Compound & Space group & Functional & Remark & Result \\
\hline
Ba1 Bi4 Rh6 & P-6m2 & r2SCAN & - & cell volume 224.2 Å³; number of formula units Z 1 \\
Au1 Bi2 Pd1 Sn6 & P2 & PBEsol & - & cell volume 252.3 Å³; number of atoms in the cell 10 \\
Mg1 Sn1 Zn1 & P63/mmc & PET-OMAD-S (machine-learned potential) & - & cell volume (6 atoms) 120.2 Å³ \\
Ba2CrTaO6 & Fm-3m & PBEsol & not the ground state & cell volume (40 atoms) 510.9 Å³; volume per atom 12.77 Å³ \\
Ge3 Ru1 Si1 W1 & Amm2 & r2SCAN & - & cell volume (12 atoms) 175.3 Å³ \\
B2 Ir2 Tb1 & Fddd & PET-OMat-S (machine-learned potential) & - & cell volume 592.1 Å³; number of formula units Z 8; volume per atom 14.80 Å³ \\
GaB2PAs2 & P3m1 & MACE-MPA-0 (machine-learned potential) & - & cell volume (6 atoms) 95.27 Å³; volume per atom 15.88 Å³ \\
CuAl7 & Cmmm & PET-MAD-S 1.6 (machine-learned potential) & - & cell volume 242.5 Å³; number of atoms in the cell 16 \\
Ca2 Ir1 Ni1 O6 & C2/m & r2SCAN+U & - & cell volume 228.6 Å³; number of atoms in the cell 20 \\
Mn6 S1 Se2 Te3 & Pm & MACE-MPA-0 (machine-learned potential) & not the ground state & cell volume (Z = 1) 347.2 Å³ \\
Ge3 Ta5 & I4/mcm & r2SCAN & - & cell volume (32 atoms) 527.0 Å³ \\
Au1 Br6 Cs1 & R-3 & r2SCAN+D3(BJ)-ATM & - & cell volume (hexagonal axes) 778.3 Å³; number of atoms in the cell 24 \\
Li1 O8 Ti5 & C2/m & r2SCAN & - & cell volume (56 atoms) 585.8 Å³ \\
Fe4 Ni1 & Fmmm & EAM (force field) & - & cell volume 229.2 Å³; number of formula units Z 4; volume per atom 11.46 Å³ \\
Br2 Cl4 Cs2 Sn1 & I4/mmm & SCAN0 & - & cell volume 589.1 Å³; number of formula units Z 2 \\
Ca2 Ir2 Zn1 & Immm & r2SCAN & - & cell volume (10 atoms) 204.2 Å³; volume per atom 20.42 Å³ \\